Calculated properties

When CaZnSnO4 [Imma] is calculated with r²SCAN, the energy spacing of the two uppermost valence bands is 0.20 eV. We ran r²SCAN on SrBeGeO₄ [I-4, tetragonal] and found that its energy spacing of the two uppermost valence bands is 0.00 eV. When Ra₂OsO₆ [Fm-3m, cubic] is calculated with r²SCAN, the energy spacing of the two uppermost valence bands is 0.00 eV. We ran r²SCAN on Rb₄PbU₃O₁₂ [Im-3m, cubic] and found that its energy spacing of the two uppermost valence bands is 0.37 eV.